1. Mg₂Ni₃O₆ [#5], temperature: 300: Boltzmann equation in PET-OMat, on a structure that the potential relaxed and DFT didn't (remark: without scattering by spins) MLIP-BTE lattice thermal conductivity κL in the best-conducting direction at 300 K 5.20 W m⁻¹ K⁻¹, κL along a at 300 K (MLIP, BTE) 5.20 W m⁻¹ K⁻¹